LiMg<sub>2</sub>Pd<sub>3</sub>Sb<sub>3</sub> (#44) was studied in r2SCAN, where its energy width ΔE of the transparent range above the lowest plasmon resonance equals 0.00 eV, its hyperbolic window width ΔE equals 0.00 eV, its chroma in the L*a*b* color space equals 69, its L* equals 81, its CIE a* equals 13 and its yellowness (b*) equals 68.
SrHgI (P4/nmm) was studied in r²SCAN+rVV10, where its energy width ΔE of the transparent range above the lowest plasmon resonance equals 0.00 eV, its hyperbolic window width ΔE equals 1.00 eV, its chroma in the L*a*b* color space equals 8, its L* equals 66, its CIE a* equals -6 and its yellowness (b*) equals -4.